Calculated properties

Mg2SiSe4 (Pnma, #62) by DFT-HSE06 -> optical dielectric constant 5.44, optical index n 2.33, birefringence δ 0.118, reflectivity below the band gap 0.160, αe 23.4 Å³ per formula unit
cobalt(II) sulfate (Cmcm, #63) by DFT-HSE06 -> optical dielectric constant 2.91, optical index n 1.71, birefringence δ 0.027, reflectivity below the band gap 0.068, αe 6.23 Å³ per formula unit